DFT results

Q: What does PBEsol give for WRuO5 (#107)?
A: The average volume per atom is 16.8 Å^3/atom.

Task: estimate the r²SCAN result for Ni2MgO5 (#63) (spins ferromagnetic).
Answer: average volume per atom 12.7 Å^3/atom

Q: What does r²SCAN give for Ir4FeB2 (#164)?
A: The average volume per atom is 12.0 Å^3/atom.

Q: What does r²SCAN give for GaNi2Ca2 (#15)?
A: The average volume per atom is 19.0 Å^3/atom.

Task: estimate the PET-MAD-S 1.6 (machine-learned potential) result for SnIrTe4 (#10) (P2/m order with 67% unlike pairs).
Answer: average volume per atom 28.1 Å^3/atom

Task: estimate the r2SCAN+rVV10 result for Sr4N2Te (Cmcm).
Answer: average volume per atom 25.4 Å^3/atom

Task: estimate the vdW-DF-C09 result for RuMoTi2 (#225).
Answer: average volume per atom 14.7 Å^3/atom

Q: What does r2SCAN+rVV10 give for NbSeS (#160)?
A: The average volume per atom is 21.1 Å^3/atom.

Task: estimate the vdW-DF3-opt1 result for SnHgAg2Se2Te2 (#42).
Answer: average volume per atom 30.5 Å^3/atom

Task: estimate the r2SCAN+rVV10 result for MnGeSe4 (#12).
Answer: average volume per atom 21.9 Å^3/atom

Q: What does r²SCAN give for Bi2Si2O7 (#2)?
A: The average volume per atom is 13.4 Å^3/atom.

Q: What does PET-OMat-S (machine-learned potential) give for Nb3Si5C8 (#156)?
A: The average volume per atom is 12.0 Å^3/atom.

Task: estimate the r²SCAN result for a randomly mixed alloy of Cu3Sb0.75Fe0.25S4 (#121).
Answer: average volume per atom 18.9 Å^3/atom

Q: What does r²SCAN give for Co2Cr2V2LiB12 (#71)?
A: The average volume per atom is 7.7 Å^3/atom.

Task: estimate the MACE-MPA-0 (machine-learned potential) result for TiSrSb (#139) (+1% biaxial strain in the (110) plane).
Answer: average volume per atom 28.1 Å^3/atom

Q: What does rigid-ion Morse (force field) give for Sn2Mg2GeO8 (#5)?
A: The average volume per atom is 11.8 Å^3/atom.